compound  space group  method  result
CuSe2Br  P21/c  r2SCAN+D4  conventional cell volume (16 atoms) 405.9 Å³
CHfSiTa  R3m, no. 160  LAK  unit cell volume (hexagonal axes, 12 atoms) 179.4 Å³
MgZn3STe2Se  Pmm2  PET-OMAD-S (machine-learned potential)  unit-cell volume 202.1 Å³; number of formula units Z 1
Ni2Ru3  R-3m, no. 166  PBEsol  unit cell volume (hexagonal axes) 185.5 Å³; number of formula units Z 3
CdSnO3  P21/m  r2SCAN  unit cell volume 149.9 Å³; number of formula units Z 2; volume per atom 14.99 Å³
CdZnSiO4  P2/m  PBEsol  unit cell volume 140.1 Å³; number of atoms in the cell 14
Fe5Ga7Nd  Imm2, no. 44  r2SCAN  unit cell volume 388.7 Å³; number of atoms in the cell 26
La2MgOZr  P4/mmm, no. 123  MACE-MPA-0 (machine-learned potential)  cell volume V (5 atoms) 119.8 Å³
AlHf6P2  P-6, no. 174  r2SCAN+rVV10  cell volume V 165.8 Å³; number of atoms in the cell 9
anatase O2Ti  -  LDA+U  unit cell volume 137.6 Å³; number of formula units Z 4; volume per atom 11.47 Å³
Cd2O7Ta2  Fd-3m, no. 227  r2SCAN  cell volume V 1122 Å³; number of atoms in the cell 88
HfO6Sr2Ti  P4/mmm, no. 123  PBE  cell volume 131.9 Å³; number of formula units Z 1; volume per atom 13.19 Å³